Calculations on NiAcO₃ (space group No. 221) (double counting: following, kelvin: 600) with r2SCAN+DMFT at 600 K, paramagnetic yield a DMFT-calculated electronic gap of the paramagnet of 0.0 eV, a maximum single-axis long-lived local moment of the paramagnetic phase from DMFT of 0.49 μ_B and a max. local √⟨m_z²⟩ (DMFT) of 1.33 μ_B.